Simulation summary

tetragonal Al2Co3Nb (P4/mmm), at 5 GPa; r2SCAN meta-GGA; wavenumber of the lowest-lying optical phonon at the Brillouin zone centre (negative if imaginary) 143.9 1/cm
orthorhombic yttrium indium oxide (Pna21); GGA-PBEsol; wavenumber of the lowest-lying optical phonon at the Brillouin zone centre (negative if imaginary) 84.06 1/cm; average ε_∞ 4.688; directionally averaged long-wavelength refractive index 2.165
ThTeF2 (Pmmn), -0.8% uniaxial strain along [001]; Hartree-Fock; wavenumber of the lowest-lying optical phonon at the Brillouin zone centre (negative if imaginary) 63.44 1/cm
Ag3VTe4 (P-43m); PET-OMAD-S+D3(BJ) (machine-learned potential); wavenumber of the lowest-lying optical phonon at the Brillouin zone centre (negative if imaginary) 26.17 1/cm
β-zirconium monosilicide; vdW-DF2; wavenumber of the lowest-lying optical phonon at the Brillouin zone centre (negative if imaginary) 136.0 1/cm
tetragonal CrRb2Br4 (I4/mmm), on the lattice of Rb2CrCl4; GGA-PBEsol; wavenumber of the lowest-lying optical phonon at the Brillouin zone centre (negative if imaginary) 52.75 1/cm
hexagonal potassium chloride (P63/mmc); DFT-LDA; wavenumber of the lowest-lying optical phonon at the Brillouin zone centre (negative if imaginary) 59.85 1/cm
monoclinic AlIn2YN4 (Pm); GGA-PBEsol; wavenumber of the lowest-lying optical phonon at the Brillouin zone centre (negative if imaginary) 86.61 1/cm
CdZn3Se4 (R3m), +1.2% biaxial strain in the (11-20) plane; HSE06 hybrid DFT; wavenumber of the lowest-lying optical phonon at the Brillouin zone centre (negative if imaginary) 36.30 1/cm
Sr3TiAl2O9 (P-3m1), -0.5% biaxial strain in the (0001) plane; MACE-MPA-0 (machine-learned potential); wavenumber of the lowest-lying optical phonon at the Brillouin zone centre (negative if imaginary) 107.5 1/cm
tetragonal Ni4Pt (I4/m), -4.5% uniaxial strain along [110], other dimensions held; SevenNet-0 (machine-learned potential); wavenumber of the lowest-lying optical phonon at the Brillouin zone centre (negative if imaginary) 136.4 1/cm
monoclinic ordered BeBr1.5I0.5 (Cm), on the lattice of Be2Cl3I; rVV10; wavenumber of the lowest-lying optical phonon at the Brillouin zone centre (negative if imaginary) 63.48 1/cm
triclinic RbSeO4 (P-1); MACE-MPA-0 (machine-learned potential); wavenumber of the lowest-lying optical phonon at the Brillouin zone centre (negative if imaginary) 38.60 1/cm
KCu2As2 (I4/mmm); SG4; wavenumber of the lowest-lying optical phonon at the Brillouin zone centre (negative if imaginary) 38.88 1/cm
orthorhombic YSeI (Pmmn), -3% biaxial strain in the (001) plane; r2SCAN+D3(BJ); wavenumber of the lowest-lying optical phonon at the Brillouin zone centre (negative if imaginary) 40.54 1/cm
γ-TiCu (P4/nmm); DFT-LDA; wavenumber of the lowest-lying optical phonon at the Brillouin zone centre (negative if imaginary) 197.6 1/cm
hexagonal Al5C3N (P63mc), +2% biaxial strain in the (0001) plane; r2SCAN meta-GGA; wavenumber of the lowest-lying optical phonon at the Brillouin zone centre (negative if imaginary) 82.74 1/cm; average ε_∞ 6.609; directionally averaged long-wavelength refractive index 2.571
AgAlSnS4 (I-4), on the lattice of AgAlSnSe4; GGA-PBEsol; wavenumber of the lowest-lying optical phonon at the Brillouin zone centre (negative if imaginary) 57.22 1/cm; average ε_∞ 6.443; directionally averaged long-wavelength refractive index 2.538
Ca2PtIn (P4/mmm); rev-vdW-DF2; wavenumber of the lowest-lying optical phonon at the Brillouin zone centre (negative if imaginary) 73.00 1/cm
cubic lead diselenide (Pa-3), +2.4% biaxial strain in the (111) plane, other dimensions held; GGA-PBEsol; wavenumber of the lowest-lying optical phonon at the Brillouin zone centre (negative if imaginary) 19.59 1/cm
tetragonal Co2IrNb (P4/mmm), +0.8% biaxial strain in the (110) plane; HSEsol; wavenumber of the lowest-lying optical phonon at the Brillouin zone centre (negative if imaginary) 155.8 1/cm
LaYCu2O4 (P-3m1); GGA-PBEsol; wavenumber of the lowest-lying optical phonon at the Brillouin zone centre (negative if imaginary) 33.23 1/cm
TaNbPt2Pd8 (C2/m), +1.5% uniaxial strain along [100]; r2SCAN meta-GGA; wavenumber of the lowest-lying optical phonon at the Brillouin zone centre (negative if imaginary) 56.10 1/cm
Cs2Na2HgAs2 (R-3m); PET-OMat-S+D3(BJ) (machine-learned potential); wavenumber of the lowest-lying optical phonon at the Brillouin zone centre (negative if imaginary) 26.26 1/cm